Calculated properties

| compound | space group | system | functional | result |
|---|---|---|---|---|
| YCu2O4 | I41/a | Lu substituting for Y, 1 in 4 | DFT (PBEsol) | lattice constant a 5.594 Å; c lattice constant 9.509 Å; ⟨d⟩ from the doped site to its 8 NNs 2.325 Å; change in average atomic volume -0.698 % |
| I-42d SiO2(001) on Fm-3m PbS(100) | - | - | r2SCAN+rVV10 with HSE06 band edges | VBO (SiO$_{2}$ relative to PbS) -4.30 eV |
| MgB$_{9}$N | R-3m | - | r2SCAN with spin–orbit coupling | intrinsic a-axis thermopower at 900 K -361 uV/K; intrinsic Seebeck coefficient along the c axis at 900 K -206 uV/K |
| ZnMg$_{3}$STe$_{3}$ | R3m | - | PET-OMat-S (machine-learned potential) | C$_{44}$ 12.55 GPa; Poisson's ratio (Hill) 0.326; speed of sound (longitudinal, polycrystalline) 3.955 km/s; polycrystalline transverse sound velocity 2.011 km/s; Debye temperature from elastic wave velocities 215.4 K |
| orthorhombic Y2W3O12 | Pbcn | interstitial H, in the growth that favours it most | r2SCAN with HSE06 band edges | E$_{form}$ at the VBM (q = +1) -2.17 eV; E$_{form}$ at the VBM (q = 0) 2.37 eV; E$_{form}$ at the VBM (q = -1) 6.52 eV |
| PuOsB2 | Pnma | - | r2SCAN meta-GGA | Bader volume averaged over Pu sites 16.9 Å^3; Bader volume averaged over Os sites 16.9 Å^3; Bader volume averaged over B sites 8.2 Å^3 |
| SiPN3 | P21 | start: r²SCAN | G0W0 from r2SCAN | minimum direct G0W0 band gap (r2SCAN starting point) 6.87 eV; E$_{g}$,dir − E$_{g}$ (G0W0 on r2SCAN) 0.09 eV |
| Ba2Y3Si2O8F5 | Pba2 | - | r2SCAN meta-GGA | electron effective mass 0.59 m_0 |